With DFT-r2SCAN, we obtain for SnPt5Si (space group P4/mmm) a unscreened plasma energy of free electrons of 2.86 eV, a least unscreened plasma energy over polarisations of 2.64 eV, a lowest plasmon of 20.99 eV, a plasmonic quality −ε1/ε2 at 633 nm of 0.09, a sunlight absorbed by an opaque piece of 40 % and a daylight through a 10 nm film of 17 %.